1. TaV2B6 (P6/mmm): r2SCAN electron occupation of the 5d subshell per tantalum atom 4.0, barycentre of the filled part of the Ta 5d band referenced to the Fermi energy -5.24 eV, electron occupation of the 3d subshell per vanadium atom 3.9, barycentre of the filled part of the V 3d band referenced to the Fermi energy -3.22 eV, electron occupation of the 2p subshell per boron atom 2.6, barycentre of the filled part of the B 2p band referenced to the Fermi energy -6.43 eV
2. La4IrPtAu2 (P2/m): r2SCAN electron occupation of the 5d subshell per lanthanum atom 2.0, barycentre of the filled part of the La 5d band referenced to the Fermi energy -2.68 eV, electron occupation of the 4f subshell per lanthanum atom 0.2, barycentre of the filled part of the La 4f band referenced to the Fermi energy -2.42 eV, electron occupation of the 5d subshell per iridium atom 8.1, barycentre of the filled part of the Ir 5d band referenced to the Fermi energy -2.60 eV
3. La2RhPt9 (Cmmm): r2SCAN electron occupation of the 5d subshell per lanthanum atom 2.0, barycentre of the filled part of the La 5d band referenced to the Fermi energy -3.31 eV, electron occupation of the 4f subshell per lanthanum atom 0.2, barycentre of the filled part of the La 4f band referenced to the Fermi energy -2.14 eV, electron occupation of the 4d subshell per rhodium atom 8.2, barycentre of the filled part of the Rh 4d band referenced to the Fermi energy -2.39 eV
4. PdPt2Ag4 (R-3m): r2SCAN electron occupation of the 4d subshell per palladium atom 9.4, barycentre of the filled part of the Pd 4d band referenced to the Fermi energy -2.28 eV, electron occupation of the 5d subshell per platinum atom 9.1, barycentre of the filled part of the Pt 5d band referenced to the Fermi energy -2.67 eV, electron occupation of the 4d subshell per silver atom 9.9, barycentre of the filled part of the Ag 4d band referenced to the Fermi energy -4.59 eV
5. C11H13CrNO5S (P-1): r²SCAN+rVV10 electron occupation of the 2p subshell per carbon atom 2.6, band center ε_2p − E_VBM of occupied C states -5.95 eV, electron occupation of the 2p subshell per oxygen atom 4.4, band center ε_2p − E_VBM of occupied O states -6.36 eV, electron occupation of the 3p subshell per sulfur atom 3.8, band center ε_3p − E_VBM of occupied S states -3.76 eV
6. CsCuAm2S4 (Cmcm): r²SCAN+rVV10 electron occupation of the 5p subshell per cesium atom 5.9, barycentre of the filled part of the Cs 5p band referenced to the Fermi energy -8.30 eV, electron occupation of the 3d subshell per copper atom 9.6, barycentre of the filled part of the Cu 3d band referenced to the Fermi energy -2.45 eV, electron occupation of the 6d subshell per americium atom 2.0, electron occupation of the 5f subshell per americium atom 6.5
7. KCo2ScCl8 (C2/m): r²SCAN+U+rVV10 electron occupation of the 3p subshell per potassium atom 6.0, band center ε_3p − E_VBM of occupied K states -11.71 eV, electron occupation of the 3d subshell per cobalt atom 7.2, band center ε_3d − E_VBM of occupied Co states -3.04 eV, electron occupation of the 3d subshell per scandium atom 1.5, electron occupation of the 3p subshell per chlorine atom 5.6
8. CsK2RhO4 (I-42m): r2SCAN electron occupation of the 2p subshell per oxygen atom 5.0, band center ε_2p − E_VBM of occupied O states -3.42 eV